DFT results

amorphous HfO2, interstitial C, mean over sites, Fermi level at the valence band's top, against graphite / r2SCAN (remark: the same calculation in HSE06 failed its lab check; a learned potential made the glass) / ΔE_f (charge state +4) -5.30 eV / ΔE_f (charge state +3) -2.41 eV / ΔE_f (charge state +2) -1.21 eV / ΔE_f (charge state +1) 1.70 eV / ΔE_f (charge state 0) 4.59 eV / ΔE_f (charge state -1) 7.45 eV
V4Bi6CaO20 (P-1) / r2SCAN / bulk modulus K 51 GPa
SnSrK2Se4 (I-42m) / r2SCAN+rVV10 shifted to the HSE06 gap / refractive index in the long-wavelength limit 2.29 / high-frequency dielectric constant ε_∞ 5.23 / refractive index at 589 nm 2.46 / long-wavelength refractive-index anisotropy 0.056 / optical anisotropy Δn (589 nm) 0.062 / Abbe number 8.5
rhombohedral LaAlO3 (10-14) on cubic CeO2 (110) / r2SCAN+rVV10 / separation work 1.42 J/m^2 / minimum atom–atom distance between film and substrate 2.28 angstrom / interfacial dipole 1.55 eV
SbSiSe3 (R-3) / HSE06 + SOC / undoped Seebeck coefficient at 600 K -345 uV/K / undoped Seebeck coefficient at 900 K -177 uV/K
AuCuHf (I4mm) / r2SCAN (remark: metallic, and in good metals electrons carry most of the heat) / ratio of bulk to shear moduli (K/G) 3.71 / longitudinal wave velocity 3.86 km s⁻¹ / transverse speed of sound 1.72 km s⁻¹ / Debye velocity 1.94 km s⁻¹ / Debye temperature T_D 226 K / minimum lattice contribution to the thermal conductivity 0.62 W/m-K
Sr3CoNbO7 (P1) / HSE06 / calculated electronic band gap 1.48 eV
Ag3In2As3O12 (C2/c) / r2SCAN / elastic stiffness constant C44 32.8 GPa / elastic stiffness constant C55 37.9 GPa / elastic stiffness constant C66 22.7 GPa / elastic stiffness constant C15 17.8 GPa / elastic stiffness constant C25 7.1 GPa / elastic stiffness constant C35 -0.5 GPa
In3PdY3Si2 (P-62m) / r2SCAN / average QTAIM atomic volume of Y 16.5 Å3 / average QTAIM atomic volume of Pd 22.8 Å3 / average QTAIM atomic volume of In 22.8 Å3 / average QTAIM atomic volume of Si 27.2 Å3
GaInSc2O6 (P-3m1) / r2SCAN / directionally averaged hole effective mass (harmonic mean) 0.795 m_e
Sn2PuNaBr8 (P-1) / r2SCAN+rVV10 shifted to the HSE06 gap / photon energy at which the direct absorption coefficient reaches 1 μm⁻¹ 3.09 eV / calculated onset energy in excess of the band gap E_g 0.35 eV / photon energy at which the direct absorption coefficient reaches 10 μm⁻¹ 4.97 eV / linear absorption coefficient (direct transitions, 589 nm) 0.00 per μm / η_max of an ideal 0.5 μm thick solar cell (direct transitions only) 2.4 %
PtMo2Ti3 (P4/mmm), pressurized to 4 GPa / PET-OMat-S (machine-learned potential) / lowest zone-centre optic mode frequency (negative when imaginary) 63.43 cm-1